First-principles data

Compound & Space group & Theory & Result \\
\hline
Tl10Sr12O17 & P-3m1 & DFT-HSE06 & unit cell volume (39 atoms) 781.2 Å³ \\
BeCu$_{3}$Mg$_{2}$ & P4$_{3}$32, no. 212 & DFT-r2SCAN & unit cell volume 317.5 Å³; number of formula units Z 4 \\
Mg2Au3Ag4 & C2/m & EAM (force field) & volume of the unit cell 319.5 Å³; number of formula units Z 2; volume per atom 17.75 Å³ \\
SnCa$_{2}$GeTe$_{4}$ & P2/m, no. 10 & B3LYP & volume of the unit cell (8 atoms) 265.3 Å³ \\